Computed values

- BiBrF2 (Pmmn): vdW-DF-cx total spin moment 0.00 μB per formula unit
- Ge1 Sc1 Ti1 (I4/mmm, tetragonal): r2SCAN meta-GGA total spin moment 1.6 μB per formula unit
- Mo6 Nb1 S8 (P-1, triclinic): r2SCAN meta-GGA total spin moment 0.00 μB per formula unit
- Ge1 La1 Pt1 (I4_1md, tetragonal): r2SCAN meta-GGA total spin moment 0.00 μB per formula unit
- Cd2 Mg1 P2 (P3m1, trigonal): r2SCAN+rVV10 total spin moment 0.00 μB per formula unit
- ZnGaPS (Pmn21): HSE06 hybrid DFT total spin moment 0.00 μB per formula unit
- Ba3 Cl2 Ga2 O5 (I4/mmm, tetragonal): r2SCAN+rVV10 total spin moment 0.00 μB per formula unit
- Hf2 Pb1 (P6_3/mmc, hexagonal): r2SCAN meta-GGA total spin moment 0.00 μB per formula unit
- Mg2 Ti3 (R-3m, rhombohedral): r2SCAN+D3(BJ) (remark: another spin order may be lower) total spin moment 2.21 μB per formula unit
- Bi1 Sb1 Th1 (P4/nmm, tetragonal): r2SCAN+rVV10 total spin moment 0.00 μB per formula unit
- Mg2 S5 V3 (C2/m, monoclinic): r2SCAN meta-GGA total spin moment 0.00 μB per formula unit
- Al1 Mo1 O3 (R-3, rhombohedral): r2SCAN+U total spin moment 0.00 μB per formula unit
- Ac2 Al2 Ba1 O9 Ti1 (Cmmm, orthorhombic): r2SCAN meta-GGA total spin moment 0.00 μB per formula unit
- cubic CsCaCl3: DFT (PBE) total spin moment 0.00 μB per formula unit
- O1 Ti2 (Pnnm, orthorhombic): r2SCAN meta-GGA total spin moment 0.00 μB per formula unit
- As8 Cd3 Mg7 Zn2 (Pmm2, orthorhombic): r2SCANh total spin moment 0.00 μB per formula unit